First-principles data

| Compound | Symmetry | Method | Result |
|---|---|---|---|
| Be2GeSiN4 | I-4 | DFT (r2SCAN) | Bader partial charge averaged over Be sites 1.73 e; Bader partial charge averaged over Ge sites 2.07 e; Bader partial charge averaged over Si sites 3.16 e; Bader partial charge averaged over N sites -2.17 e |
| FeCo3 | Immm | DFT (r2SCAN) | Bader partial charge averaged over Fe sites 0.26 e; Bader partial charge averaged over Co sites -0.09 e |
| Br6KMgY | No. 163 | r²SCAN+rVV10 | Bader partial charge averaged over K sites 0.86 e; Bader partial charge averaged over Y sites 2.10 e; Bader partial charge averaged over Mg sites 1.72 e; Bader partial charge averaged over Br sites -0.78 e |
| CCo12Ge4U6 | No. 229 | DFT (r2SCAN) | Bader partial charge averaged over U sites 1.29 e; Bader partial charge averaged over Co sites -0.28 e; Bader partial charge averaged over Ge sites -0.66 e; Bader partial charge averaged over C sites -1.71 e |
| Ca2LaCu2Zn2Si4 | Immm | DFT (r2SCAN) | Bader partial charge averaged over Ca sites 1.41 e; Bader partial charge averaged over La sites 1.52 e; Bader partial charge averaged over Cu sites -0.60 e; Bader partial charge averaged over Zn sites 0.05 e; Bader partial charge averaged over Si sites -0.81 e |
| S6TaTi2 | No. 162 | r²SCAN+rVV10 | Bader partial charge averaged over Ti sites 1.80 e; Bader partial charge averaged over Ta sites 2.13 e; Bader partial charge averaged over S sites -0.96 e |
| HfNbSe4 | No. 10 | r²SCAN+rVV10 | Bader partial charge averaged over Hf sites 2.00 e; Bader partial charge averaged over Nb sites 1.68 e; Bader partial charge averaged over Se sites -0.92 e |
| C4H12CoO9 | No. 9 | r²SCAN+U+rVV10 | Bader partial charge averaged over Co sites 1.49 e; Bader partial charge averaged over H sites 0.55 e; Bader partial charge averaged over C sites 0.83 e; Bader partial charge averaged over O sites -1.27 e |
| S7SrV4 | No. 14 | DFT (r2SCAN) | Bader partial charge averaged over Sr sites 1.63 e; Bader partial charge averaged over V sites 1.50 e; Bader partial charge averaged over S sites -1.09 e |
| VZn8Zr3 | No. 160 | DFT (r2SCAN) | Bader partial charge averaged over Zr sites 1.21 e; Bader partial charge averaged over V sites 0.61 e; Bader partial charge averaged over Zn sites -0.53 e |
| Au3Sn4 | C2/m | DFT (r2SCAN) | Bader partial charge averaged over Au sites -0.80 e; Bader partial charge averaged over Sn sites 0.60 e |
| Al6Am4O12Po | No. 217 | DFT (r2SCAN) | Bader partial charge averaged over Al sites 2.57 e; Bader partial charge averaged over Am sites 1.53 e; Bader partial charge averaged over Po sites -1.31 e; Bader partial charge averaged over O sites -1.68 e |
| As2CaPd5Y | No. 123 | DFT (r2SCAN) | Bader partial charge averaged over Ca sites 1.35 e; Bader partial charge averaged over Y sites 1.84 e; Bader partial charge averaged over Pd sites -0.50 e; Bader partial charge averaged over As sites -0.35 e |
| As2GaRb2 | No. 14 | r²SCAN+rVV10 | Bader partial charge averaged over Rb sites 0.76 e; Bader partial charge averaged over Ga sites 0.43 e; Bader partial charge averaged over As sites -0.98 e |
| Mo2PtC | P-3m1 | DFT (r2SCAN) | Bader partial charge averaged over Mo sites 1.06 e; Bader partial charge averaged over Pt sites -0.71 e; Bader partial charge averaged over C sites -1.41 e |
| Ge3Nb3Ti2 | No. 63 | DFT (r2SCAN) | Bader partial charge averaged over Ti sites 1.12 e; Bader partial charge averaged over Nb sites 0.68 e; Bader partial charge averaged over Ge sites -1.42 e |
| Cr3O24P6V | No. 1 | r²SCAN+U | Bader partial charge averaged over Cr sites 2.25 e; Bader partial charge averaged over V sites 2.51 e; Bader partial charge averaged over P sites 3.91 e; Bader partial charge averaged over O sites -1.36 e |
| BrCsF2 | No. 166 | DFT (r2SCAN) | Bader partial charge averaged over Cs sites 0.94 e; Bader partial charge averaged over Br sites 0.39 e; Bader partial charge averaged over F sites -0.66 e |
| CuGe2Sc2 | No. 127 | DFT (r2SCAN) | Bader partial charge averaged over Sc sites 1.50 e; Bader partial charge averaged over Cu sites -0.49 e; Bader partial charge averaged over Ge sites -1.25 e |
| GaLaNiPd | No. 160 | DFT (r2SCAN) | Bader partial charge averaged over La sites 1.49 e; Bader partial charge averaged over Ni sites -0.56 e; Bader partial charge averaged over Pd sites -0.96 e; Bader partial charge averaged over Ga sites 0.03 e |
| Yb | Im-3m | DFT (r2SCAN) | Bader partial charge averaged over Yb sites 0.00 e |
| BaMnSe2 | No. 14 | r²SCAN+rVV10 | Bader partial charge averaged over Ba sites 1.44 e; Bader partial charge averaged over Mn sites 1.08 e; Bader partial charge averaged over Se sites -1.26 e |
| InNiPtZr | No. 216 | DFT (r2SCAN) | Bader partial charge averaged over Zr sites 1.70 e; Bader partial charge averaged over Ni sites -0.53 e; Bader partial charge averaged over Pt sites -1.57 e; Bader partial charge averaged over In sites 0.40 e |
| CaRh2Sn4 | Pnma | DFT (r2SCAN) | Bader partial charge averaged over Ca sites 1.35 e; Bader partial charge averaged over Rh sites -1.07 e; Bader partial charge averaged over Sn sites 0.20 e |